DFT results

When YCu4AlGa [I-4m2] is calculated with SevenNet-l3i5 (machine-learned potential), the volume of the unit cell (14 atoms) is 210.4 Å³. When TiNiC2 [P4/nmm] is calculated with PET-OMat-S (machine-learned potential), the conventional cell volume (8 atoms) is 75.31 Å³. When Cs2 S1 Sb2 Se3 [P1] is calculated with DFT-HSE06, the unit cell volume is 329.1 Å³, the number of atoms in the cell is 8 and the volume per atom is 41.13 Å³. We ran DFT-HSE06 on Ga1 Hf1 Pd1 [P-6m2] and found that its cell volume is 51.52 Å³ and its number of formula units Z is 1. We ran DFT-r2SCAN on Ta10Ga5GeC2 [Amm2] and found that its unit cell volume (Z = 2) is 542.9 Å³. We ran PET-OMat-S (machine-learned potential) on C1 Ge2 Pb1 Si2 [P3m1] and found that its volume of the conventional unit cell is 252.1 Å³ and its number of formula units Z is 2. We ran r²SCAN+rVV10 on O2 Te1 [P21/c] and found that its unit-cell volume (Z = 4) is 183.6 Å³ and its volume per atom is 15.30 Å³. When H1 I2 Rb1 [I4/mcm] is calculated with r²SCAN+rVV10, the unit cell volume is 579.0 Å³, the number of atoms in the cell is 16 and the volume per atom is 36.19 Å³.